Computed values

Formula; Space group; Theory; Separation of the two highest valence bands in the VBM spin channel [eV]
PdMnBa2O6; #166; r2SCAN+U; 0.01
Ru2SrBa3O9; #164; r2SCAN meta-GGA; 0.05